{"compound": "YRh4Zn8", "space_group": "I4/mmm, #139", "method": "r2SCAN", "reflectance (450 nm) [%]": 48, "reflectance (550 nm) [%]": 47, "reflectance (633 nm) [%]": 51, "reflectance (650 nm) [%]": 53}
{"compound": "iridium disulphide (IrS2)", "space_group": "C2/m, #12", "method": "r2SCAN", "mean Bader charge (Ir) [e]": 0.60, "mean Bader charge (S) [e]": -0.30}
{"compound": "BaRhPdIn2", "space_group": "P4/nmm, #129", "method": "r2SCAN", "volume [Å³ per atom]": 24.2}
{"compound": "Ti2Fe3Sb2", "space_group": "R3m, #160", "method": "HSE06", "calculated band gap [eV]": 0.00}
{"compound": "TiO2", "space_group": "P42/mnm", "system": "N migration by the interstitial mechanism, rutile, charge +3", "method": "r2SCAN", "migration barrier (in all three dimensions) [eV]": 1.05}
{"compound": "BaY2S4", "space_group": "Pnma, #62", "method": "r²SCAN+rVV10 shifted to the HSE06 gap", "calculated onset above band gap [eV]": 0.78, "onset of direct absorption at 10 per μm [eV]": 4.06, "direct absorption at 589 nm [per μm]": 0.00, "efficiency of an ideal solar cell 0.5 μm thick by direct absorption [%]": 2.0}
{"compound": "CdCo4O8", "space_group": "C2/m, #12", "method": "r²SCAN+U", "electrons per atom (filled shells, Cd 4d)": 9.9, "band centre from the valence band top (filled shells, Cd 4d) [eV]": -6.93, "electrons per atom (filled shells, Co 3d)": 7.0, "band centre from the valence band top (filled shells, Co 3d) [eV]": -2.83, "electrons per atom (filled shells, O 2p)": 4.9, "band centre from the valence band top (filled shells, O 2p) [eV]": -3.26}
{"compound": "tin(II) oxide carbodiimide (Sn2O(CN2))", "space_group": "Pccn, #56", "method": "r2SCAN", "mean on site force constant (Sn) [N/m]": 147, "mean on site force constant (C) [N/m]": 862, "mean on site force constant (O) [N/m]": 164, "mean on site force constant (N) [N/m]": 484}